Simulation summary

Within r²SCAN+rVV10, Zr3N3I2Cl2 (P1, No. 1) is found to have a net magnetic moment of 0.00 μB/formula unit.

Within PBE+U, CaAgNiF6 (P-31c) (remark: another spin order may be lower) is found to have a net magnetic moment of 1.00 μB/formula unit.

Within r2SCAN, magnesium hafnium oxide (Mg3Hf5O13) (R-3, No. 148) is found to have a net magnetic moment of 0.00 μB/formula unit.

calcium vanadium sulfide (CaV2S4) (Pnma, No. 62) was studied in r2SCAN (remark: another spin order may be lower), where its net magnetic moment equals 4.00 μB/formula unit.

Within r2SCAN, pyrochlore AlF3 is found to have a net magnetic moment of 0.00 μB/formula unit.

KHg2NbMo2Te3Se3 (Cm, No. 8) was studied in r²SCAN+rVV10, where its net magnetic moment equals 0.00 μB/formula unit.

Within r2SCAN, cubic Rb2GeF6 (Fm-3m) is found to have a net magnetic moment of 0.00 μB/formula unit.

Within r2SCAN, zirconium iridium antimonide (ZrIrSb) (F-43m, No. 216) is found to have a net magnetic moment of 0.00 μB/formula unit.

Within r²SCAN+D4, praseodymium rhodium iodide (PrRhI) (P4/nmm, No. 129) (remark: 4f moments left out) is found to have a net magnetic moment of 0.00 μB/formula unit.

Within r²SCAN+rVV10, cesium zinc chloride (CsZnCl3) (Pnma, No. 62) is found to have a net magnetic moment of 0.00 μB/formula unit.

zinc hafnium tungsten oxide (ZnHfWO6) (P-421m, No. 113) was studied in r²SCANh, where its net magnetic moment equals 0.00 μB/formula unit.

vanadium aluminum boride (V2AlB2) (Cmmm, No. 65) was studied in LDA, where its net magnetic moment equals 0.52 μB/formula unit.

Within PBEsol+U, VZrN2Cl (F222, No. 22) is found to have a net magnetic moment of 0.00 μB/formula unit.

chalcopyrite CuGaTe2 (I-42d, No. 122) was studied in r²SCAN+rVV10, where its net magnetic moment equals 0.00 μB/formula unit.

calcium tin fluoride (CaSnF6) (R-3, No. 148) was studied in r2SCAN, where its net magnetic moment equals 0.00 μB/formula unit.

Within PBEsol, the Cr-Mn-Ni compound CrMn2Ni (P4/mmm, No. 123) (remark: doubtful) is found to have a net magnetic moment of 4.21 μB/formula unit.

Cu4S3 (P-3m1) was studied in r2SCAN, where its net magnetic moment equals 0.00 μB/formula unit.

Within r2SCAN, sodium technetium oxide (Na2TcO2) (C2/m, No. 12) is found to have a net magnetic moment of 0.00 μB/formula unit.

Within r²SCAN+rVV10, K2CeBr6 (P-31m) is found to have a net magnetic moment of 0.00 μB/formula unit.

PdGeF8 (C2/c, No. 15) was studied in r2SCAN, where its net magnetic moment equals 0.00 μB/formula unit.

Within r²SCANh, barium tin oxide (Ba2Sn3O8) (C2/m, No. 12) is found to have a net magnetic moment of 0.00 μB/formula unit.

rubidium yttrium plutonium bromide (RbYPuBr6) (P-31c, No. 163) was studied in r²SCAN+U, where its net magnetic moment equals 6.00 μB/formula unit.

manganese palladium oxide (MnPdO4) (P2/m, No. 10) was studied in r²SCAN+U, where its net magnetic moment equals 0.00 μB/formula unit.

BaSc2(SeO3)4 (P-1) was studied in r²SCANh, where its net magnetic moment equals 0.00 μB/formula unit.

Within r2SCAN, strontium gallium nitride (Sr3Ga2N4) (Pnna, No. 52) is found to have a net magnetic moment of 0.00 μB/formula unit.

Within PBEsol+U+SOC, calcium manganese chloride (CaMnCl6) (R-3, No. 148) (remark: another spin order may be lower) is found to have a net magnetic moment of 3.00 μB/formula unit.

Within r2SCAN, AgSiTeO6 (C2/c, No. 15) is found to have a net magnetic moment of 0.00 μB/formula unit.

ZrPCl (Pmmn, No. 59) was studied in vdW-DF3-opt2, where its net magnetic moment equals 0.00 μB/formula unit.

Within r2SCAN, BaPd2Au3 (P6/mmm) is found to have a net magnetic moment of 0.00 μB/formula unit.

Within PBEsol, the Mn-Pd-Au compound Mn2PdAu3 (Cmmm, No. 65) is found to have a net magnetic moment of 0.00 μB/formula unit.

lanthanum iron telluride (La2FeTe4) (Pbam, No. 55) was studied in r²SCAN+rVV10, where its net magnetic moment equals 0.00 μB/formula unit.

Within PBEsol+SOC, UB2C (R-3m) (remark: doubtful; other calculations of this phase find no net moment) is found to have a net magnetic moment of 1.2 μB/formula unit.